Computed values

| formula | space group | method | bulk modulus [GPa] |
|---|---|---|---|
| SnF$_{3}$ | C2/c | DFT-r2SCAN | 14 |